| formula | symmetry | theory | remark | result |
|---|---|---|---|---|
| AlMoNb₂ | P4₂/mmc, No. 131 | r2SCAN | - | energy of formation -0.2 eV/atom |
| β-Al₀.₂₅In₀.₂₅Ga₁.₅O₃/β-(Al₀.₃₇₅Ga₀.₆₂₅)₂O₃ heterojunction, strained to β-Ga₂O₃ (2̄01) | - | a dielectric-dependent hybrid with spin–orbit coupling | this method failed a lab check: barrier for holes | hole barrier from the first layer into the second 0.223 eV |